DFT results

We ran r2SCAN on LaHSe (space group P63/mmc) and found that its distance to the convex hull is 0.0 meV per atom, its cohesive energy E$_c$ is 4.69 eV atom⁻¹ and its mass density is 6.11 g/cc.
We ran r2SCAN on SnOF$_2$ (space group P2$_1$) and found that its distance to the convex hull is 111 meV per atom, its cohesive energy E$_c$ is 4.19 eV atom⁻¹, its mass density is 5.72 g/cc and its formation energy per atom including spin-orbit coupling is -2.223 eV atom⁻¹. Experimentally, SnOF2 (cubic) has a density of 4.77 g/cm³.
We ran r2SCAN on CrCuO$_4$ (space group C2/c) and found that its distance to the convex hull is 51 meV per atom, its cohesive energy E$_c$ is 4.52 eV atom⁻¹ and its mass density is 3.43 g/cc.
When NaVH$_2$P$_2$O$_8$ (space group C2/c) is calculated with r2SCAN+U, the distance to the convex hull is 3 meV per atom and the mass density is 2.80 g/cc.
When Rb2NpI5Cl (space group I4mm) is calculated with r2SCAN+U, the distance to the convex hull is 41 meV per atom and the mass density is 4.42 g/cc.
We ran r2SCAN on Ra2ZrSnO6 (space group Fm-3m) and found that its distance to the convex hull is 0.0 meV per atom, its cohesive energy E$_c$ is 5.86 eV atom⁻¹, its mass density is 8.44 g/cc and its formation energy per atom including spin-orbit coupling is -2.964 eV atom⁻¹.
We ran r2SCAN+rVV10 on alpha-PbSnF4 (space group P4/nmm) and found that its distance to the convex hull is 0.0 meV per atom, its cohesive energy E$_c$ is 4.21 eV atom⁻¹, its mass density is 7.12 g/cc and its formation energy per atom including spin-orbit coupling is -2.458 eV atom⁻¹. In experiments on PbSnF4 (P4/nmm), the density is 6.57 g/cm³ (tetragonal, X-ray density).
We ran r2SCAN+U on MnCrAsO6 (space group P42nm) and found that its distance to the convex hull is 1 meV per atom and its mass density is 5.46 g/cc.
When Bi$_2$LuLiCs$_2$ (space group Ibam) is calculated with r2SCAN+rVV10, the distance to the convex hull is 0.0 meV per atom, the cohesive energy E$_c$ is 2.89 eV atom⁻¹, the mass density is 6.05 g/cc and the formation energy per atom including spin-orbit coupling is -0.735 eV atom⁻¹.
When C4H6ClCuN10 (space group P2/c) is calculated with r2SCAN+rVV10, the distance to the convex hull is 385 meV per atom, the cohesive energy E$_c$ is 4.34 eV atom⁻¹ and the mass density is 1.98 g/cc.
We ran r2SCAN+rVV10 on BiTeSe (space group C2/m) and found that its distance to the convex hull is 43 meV per atom, its cohesive energy E$_c$ is 2.87 eV atom⁻¹, its mass density is 7.41 g/cc and its formation energy per atom including spin-orbit coupling is -0.212 eV atom⁻¹.
We ran r2SCAN on GaHg$_2$AgF$_8$ (space group C2/m) and found that its distance to the convex hull is 44 meV per atom, its cohesive energy E$_c$ is 3.08 eV atom⁻¹, its mass density is 6.86 g/cc and its formation energy per atom including spin-orbit coupling is -1.927 eV atom⁻¹.
When Tl$_2$LiCsSe$_2$ (space group Pmc2$_1$) is calculated with r2SCAN+rVV10, the distance to the convex hull is 56 meV per atom, the cohesive energy E$_c$ is 2.96 eV atom⁻¹, the mass density is 6.21 g/cc and the formation energy per atom including spin-orbit coupling is -0.845 eV atom⁻¹.
We ran r2SCAN on PuCuNaS$_3$ (space group Cmcm) and found that its distance to the convex hull is 0.0 meV per atom, its cohesive energy E$_c$ is 4.26 eV atom⁻¹, its mass density is 5.49 g/cc and its formation energy per atom including spin-orbit coupling is -1.426 eV atom⁻¹.
When SrGeOS (space group Pbcm) is calculated with r2SCAN, the distance to the convex hull is 105 meV per atom, the cohesive energy E$_c$ is 4.71 eV atom⁻¹ and the mass density is 3.97 g/cc.
When Sc$_5$La$_3$O$_{12}$ (space group Ia-3d) is calculated with r2SCAN, the distance to the convex hull is 81 meV per atom, the cohesive energy E$_c$ is 7.06 eV atom⁻¹ and the mass density is 4.86 g/cc.
We ran r2SCAN+rVV10 on AuIn5Te8 (space group P-42m, #111) and found that its distance to the convex hull is 4 meV per atom, its cohesive energy E$_c$ is 3.02 eV atom⁻¹, its mass density is 6.14 g/cc and its formation energy per atom including spin-orbit coupling is -0.371 eV atom⁻¹.
We ran r2SCAN+rVV10 on C$_8$H$_{22}$I$_6$N$_2$Pb (space group P2$_1$/c) and found that its distance to the convex hull is 59 meV per atom, its cohesive energy E$_c$ is 3.72 eV atom⁻¹, its mass density is 3.29 g/cc and its formation energy per atom including spin-orbit coupling is -0.260 eV atom⁻¹.
We ran r2SCAN on TlV(SeO4)2 (space group C2/m) and found that its distance to the convex hull is 122 meV per atom, its cohesive energy E$_c$ is 4.05 eV atom⁻¹, its mass density is 4.79 g/cc and its formation energy per atom including spin-orbit coupling is -1.150 eV atom⁻¹.
When Pb3Nb4O13 (space group R3m) is calculated with r2SCAN, the distance to the convex hull is 9 meV per atom, the cohesive energy E$_c$ is 6.03 eV atom⁻¹, the mass density is 6.66 g/cc and the formation energy per atom including spin-orbit coupling is -2.435 eV atom⁻¹.
When Ca3PN (space group Pm-3m) is calculated with r2SCAN, the distance to the convex hull is 28 meV per atom, the cohesive energy E$_c$ is 4.10 eV atom⁻¹ and the mass density is 2.64 g/cc.
When CoNaRbBr$_4$ (space group P2$_1$/m) is calculated with r2SCAN+U+rVV10, the distance to the convex hull is 26 meV per atom and the mass density is 3.72 g/cc.
We ran r2SCAN on ThCr2Si2-type Co$_2$RbSe$_2$ and found that its distance to the convex hull is 55 meV per atom, its cohesive energy E$_c$ is 3.65 eV atom⁻¹ and its mass density is 5.46 g/cc.
When Am$_2$BaFr$_2$O$_7$ (space group I4/mmm) is calculated with r2SCAN, the distance to the convex hull is 0.0 meV per atom, the mass density is 8.53 g/cc and the formation energy per atom including spin-orbit coupling is -2.610 eV atom⁻¹.